Simulation summary

formula	space group	method	result
half-Heusler CoTiSb	F-43m, cubic	LAK	cell volume V 207.9 Å³; number of formula units Z 4
Sc2MoO6	P-31m	r2SCAN meta-GGA	cell volume V 120.1 Å³; number of formula units Z 1
In3Sb2As	I-4m2, tetragonal	DFT (PBE)	cell volume V 409.7 Å³; number of atoms in the cell 12; volume per atom 34.14 Å³
GeVCSn	R3m	rev-vdW-DF2	cell volume V (hexagonal axes) 214.8 Å³; number of formula units Z 3; volume per atom 17.90 Å³
Sr4In2N	I41/amd	r2SCAN+rVV10	cell volume V 828.5 Å³; number of formula units Z 4
Fe2ReSi	Fm-3m, cubic	DFT (PBEsol)	cell volume V 186.4 Å³; number of atoms in the cell 16; volume per atom 11.65 Å³
Au2SbCl	R3m, rhombohedral	DFT (PBEsol)	cell volume V (hexagonal axes) 305.9 Å³; number of formula units Z 3
Pb2BrCl3	P3m1, trigonal	r2SCAN+rVV10	cell volume V 379.4 Å³; number of atoms in the cell 12
2H-TaS2	P63/mmc	vdW-DF-C09	cell volume V 110.7 Å³; number of formula units Z 2; volume per atom 18.44 Å³
Ga3Au2Pd	Pmc21, orthorhombic	r2SCAN meta-GGA	cell volume V 201.1 Å³; number of formula units Z 2; volume per atom 16.76 Å³
ZnSr2O2Br2	C2/m, monoclinic	HSE06 hybrid DFT	cell volume V 311.1 Å³; number of formula units Z 2
IrW	P4/mmm, tetragonal	DFT-LDA	cell volume V (Z = 1) 28.98 Å³
Mn2Ho2O7	Imm2, orthorhombic	r2SCAN+U	cell volume V (44 atoms) 484.4 Å³; volume per atom 11.01 Å³
SrNa2SiO4	I-42m, tetragonal	DFT-LDA	cell volume V 200.2 Å³; number of atoms in the cell 16
marcasite-type FeSe2	-	SevenNet-l3i5+D3(BJ) (machine-learned potential)	cell volume V (6 atoms) 96.74 Å³; volume per atom 16.12 Å³
SnZnMgGeO6	R3, rhombohedral	rigid-ion Morse (force field)	cell volume V (hexagonal axes) 316.7 Å³; number of formula units Z 3